| Compound | Space group | Functional | Result |
|---|---|---|---|
| Ga3NO3 | P63/m | DFT (PBEsol) | cell volume 182.9 Å³; number of atoms in the cell 14 |
| Ag3Cu7 | C2/m | EAM (force field) | cell volume (Z = 2) 276.9 Å³ |
| Sc4GeTe3 | Pm-3m | LAK | cell volume (8 atoms) 202.1 Å³ |
| Hf3CN2 | Cmmm | r2SCAN meta-GGA | cell volume (24 atoms) 285.2 Å³; volume per atom 11.88 Å³ |
| Y5Sn3 | P63/mcm | r2SCAN+rVV10 | cell volume (Z = 2) 452.8 Å³ |
| Pb8Ti15MoO40 | Pm | r2SCANh | cell volume 839.7 Å³; number of formula units Z 1; volume per atom 13.12 Å³ |
| NaLaHf2Te6 | Amm2 | MACE-MPA-0 (machine-learned potential) | cell volume (Z = 2) 719.9 Å³ |
| Rb2NiBr5 | I4mm | DFT (PBEsol) | cell volume (Z = 2) 520.9 Å³ |
| ScAlN2 | P3m1 | r2SCAN meta-GGA | cell volume 99.07 Å³; number of formula units Z 2 |
| CaCuOS | Cmcm | DFT (PBE) | cell volume (Z = 4) 249.7 Å³; volume per atom 15.60 Å³ |
| wulfenite (PbMoO4) | I41/a | PET-OMAD-S (machine-learned potential) | cell volume (Z = 4) 353.5 Å³ |
| LaPdCuGa | R3m | HSE06 hybrid DFT | cell volume (hexagonal axes) 246.2 Å³; number of atoms in the cell 12 |
| UBrCl2 | Cmcm | r2SCAN+rVV10 | cell volume 409.4 Å³; number of formula units Z 4; volume per atom 25.59 Å³ |
| ordered Ge0.75Si0.25 | P3m1 | PET-OMAD-S (machine-learned potential) | cell volume 175.7 Å³; number of atoms in the cell 8 |
| In3GaAlP5 | Cm | DFT (PBEsol) | cell volume 463.9 Å³; number of formula units Z 2 |
| Na | C2/m | PET-OMAD-S (machine-learned potential) | cell volume 218.6 Å³; number of atoms in the cell 6 |
| C11H9Cl2N3O5 | P-1 | r2SCAN+rVV10 | cell volume (Z = 2) 633.6 Å³ |
| KB3O5 | P21/c | RPBE | cell volume 1443 Å³; number of formula units Z 12 |
| In2GaSb3 | P3m1 | PET-OMat-S (machine-learned potential) | cell volume 206.5 Å³; number of atoms in the cell 6 |
| HfZr2MoN4 | Cm | optB88-vdW | cell volume 190.4 Å³; number of formula units Z 2 |
| Ca5CuAu2 | Pbam | r2SCAN meta-GGA | cell volume (16 atoms) 447.2 Å³ |
| AlGeSb | R-3m | r2SCAN meta-GGA | cell volume (hexagonal axes, Z = 6) 498.5 Å³ |
| Mg2TiPb | P4/mmm | r2SCAN meta-GGA | cell volume 81.96 Å³; number of formula units Z 1 |
| Mg3ZnS3Te | R3m | PET-MAD-S 1.6 (machine-learned potential) | cell volume (hexagonal axes) 581.7 Å³; number of atoms in the cell 24 |
| alpha-Hf | - | DFT (PBE) | cell volume 45.25 Å³; number of atoms in the cell 2 |
| Ti5Ta | P-62m | HSE12s | cell volume (6 atoms) 104.5 Å³ |
| Cs2TeF6 | Fm-3m | HSE06 hybrid DFT | cell volume (36 atoms) 859.0 Å³ |
| K2SiAsP | Ima2 | MACE-MPA-0 (machine-learned potential) | cell volume (20 atoms) 574.0 Å³ |
| ulexite (NaCaB5O6(OH)6·5H2O) | - | r2SCAN meta-GGA | cell volume 668.8 Å³; number of atoms in the cell 80 |
| TiVCN | P4mm | SOGGA | cell volume (8 atoms) 72.23 Å³ |
| Fe6RhPd | Cmmm | r2SCAN meta-GGA | cell volume (Z = 2) 204.2 Å³ |
| K4CaF6 | R-3c | r2SCAN meta-GGA | cell volume (hexagonal axes, 66 atoms) 1179 Å³; volume per atom 17.86 Å³ |